With r²SCAN, we obtain for V₂Mo₃Ru in I4₁/amd, No. 141 a resistivity × MFP, worst axis of 10.3 ×10⁻¹⁶ Ω m².
With r²SCAN, we obtain for TiNbPt2 in Cmmm a resistivity × MFP, worst axis of 13.8 ×10⁻¹⁶ Ω m².
Calculations on NbCuZn in P21/m with r²SCAN yield a resistivity × MFP, worst axis of 15.5 ×10⁻¹⁶ Ω m².
Calculations on SrCaNi₈Sn₄ in I422, No. 97 with r²SCAN yield a resistivity × MFP, worst axis of 20.3 ×10⁻¹⁶ Ω m².
With r²SCAN, we obtain for Nb₁₂MoAl₃ in Pmmm, No. 47 a resistivity × MFP, worst axis of 18.3 ×10⁻¹⁶ Ω m².
Calculations on Ni₇Ga in P-6m2, No. 187 with r²SCAN yield a resistivity × MFP, worst axis of 9.93 ×10⁻¹⁶ Ω m² and a spin polarization P of the electric current of 45 %.
Calculations on Ag₄ZnAl₇ in P-3m1, No. 164 with r²SCAN yield a resistivity × MFP, worst axis of 21.2 ×10⁻¹⁶ Ω m².
Calculations on Ag₅CuCl₈ in I-4, No. 82 with r2SCAN+U+rVV10 yield a resistivity × MFP, worst axis of 107 ×10⁻¹⁶ Ω m² and a spin polarization P of the electric current of -36 %.